Q: What does r2SCAN + spin-orbit coupling give for holes in LiPrGe (space group P-62m) (remark: The undoped crystal's own electrons and holes change the coefficient by 10 μV/K or more up to 10²⁰ per cm³ at 300 K, up to 10²⁰ at 600 K and up to 10²¹ at 900 K, and the second set's often at heavier doping and lower temperature too. Those values, of which some even have their sign reversed, hang on the overlap, and on giving electrons and holes the same relaxation time. r2SCAN can close a real gap. In the DFT code and without spin-orbit coupling, HSE06 gives these bands no gap)?
A: The largest ratio of power factor to scattering time at room temperature with a thermopower of at least 100 μV/K in magnitude is 7.4 ×10¹⁰ W/(m K² s).

Task: estimate the r²SCAN result for Al<sub>8</sub>HfSc<sub>3</sub> (space group R3m).
Answer: principal component of the electric field gradient at the hafnium site 0.04 ×10²¹ V/m², Hf-site field-gradient asymmetry parameter 0.00, modulus of the hafnium nuclear quadrupole coupling e²Qq/h 3.49 MHz and highest nuclear quadrupole resonance frequency of hafnium 0.747 MHz

Task: estimate the r2SCAN+rVV10 result for I-42m V3S(110) on Fm-3m YH2(110).
Answer: work of separation W<sub>sep</sub> 1.96 J/m^2, shortest distance across the interface 1.82 Å and contact potential difference Φ(V<sub>3</sub>S) − Φ(YH<sub>2</sub>) 2.32 eV

Task: estimate the r2SCAN+U result for Sr4CoNbO8 (space group Cmmm) (at 600 K).
Answer: Λ<sub>median</sub> of heat-carrying phonons 23 nm, v<sub>median</sub> of heat-carrying phonons 3.4 km/s and median τ of heat-carrying phonons 5.0 ps

Q: What does r²SCAN give for ReMg<sub>3</sub>H<sub>7</sub>(21-30) (space group P6<sub>3</sub>/mmc) (terminated by half a layer of H over 2 H (out of Mg<sub>2</sub>H<sub>3</sub>), Mg<sub>2</sub>H (out of Mg<sub>2</sub>H<sub>3</sub>), half a layer of H and Mg<sub>2</sub>Re<sub>2</sub>)?
A: The surface formation energy is 0.58 J/m^2.

Task: estimate the r²SCAN result for a neutral Sn vacancy in Ag2MgSnS4 (space group I-4) (Sn-rich).
Answer: change in net magnetic moment 0.0 Bohr magnetons

Q: What does r²SCAN give for CoFe<sub>3</sub>La<sub>2</sub> (space group R-3m)?
A: The saturation magnetisation μ_0M_s is 0.79 T and the spin polarization at the Fermi level is -56 %.

Q: What does r²SCAN give for InZr<sub>3</sub> (space group Pm-3m)?
A: The ε<sub>2</sub> at 3 eV excluding the intraband (Drude) term is 15 and the ε<sub>2</sub> at 5 eV excluding the intraband (Drude) term is 5.0.

Q: What does r2SCAN+rVV10 give for BiAg<sub>2</sub>Rb<sub>4</sub>Sb (space group Amm2)?
A: The principal component of the electric field gradient at the antimony site is -9.84 ×10²¹ V/m², the Sb-site field-gradient asymmetry parameter is 0.81, the modulus of the antimony nuclear quadrupole coupling e²Qq/h is 129 MHz and the highest nuclear quadrupole resonance frequency of antimony is 35.3 MHz.

Task: estimate the r²SCAN result for Ga<sub>2</sub>Zn<sub>2</sub>LaCa (space group P-3m1).
Answer: bulk elastic modulus 56 GPa

Q: What does MACE-MPA-0 (machine-learned potential) give for ZnRuNa<sub>2</sub>C<sub>6</sub>N<sub>6</sub> (space group Fm-3m)?
A: The lowest zone-centre optic mode frequency (negative when imaginary) is -76.15 cm⁻¹.

Task: estimate the r2SCAN+U+rVV10 result for monoclinic CoSeO3·H2O (space group P21/c, monoclinic).
Answer: d<sub>NN</sub>(H–O) 0.97 Å, d<sub>NN</sub>(Se–O) 1.67 Å and d<sub>NN</sub>(Co–O) 2.04 Å